Calculated properties

According to the learned potential PET-MAD, at its own relaxed structure and not DFT's, hexagonal RbAuSn3 (P63/mmc) has a volume after relaxation with a machine learning potential of 29.38 Å3/atom, an E_f (MLIP energies, MLIP-relaxed geometries) of -0.046 eV/atom and a ΔE_MLIP vs. competing phases (all phases MLIP-relaxed) of 230 meV/atom.